At the DFT-r2SCAN level, cubic V6RhGa (#200) shows a C11 of 367 GPa, a C12 of 129 GPa and a C44 of 81.8 GPa. At the DFT-r2SCAN level, monoclinic Ca6AgIn5 (#10) shows a C11 of 77.2 GPa, a C12 of 31.9 GPa, a C13 of 6.3 GPa, a C22 of 53.4 GPa, a C23 of 30.0 GPa and a C33 of 78.6 GPa. At the DFT-r2SCAN level, Bi2O2(SO3) (P1) shows a C11 of 108 GPa, a C12 of 26.6 GPa, a C13 of 26.7 GPa, a C22 of 83.7 GPa, a C23 of 38.0 GPa and a C33 of 87.5 GPa. At the DFT-r2SCAN level, rhombohedral La3Cu2Ga7 (#166) shows a C11 of 139 GPa, a C12 of 43.1 GPa, a C13 of 58.8 GPa, a C33 of 135 GPa, a C44 of 60.8 GPa and a C14 of -8.8 GPa.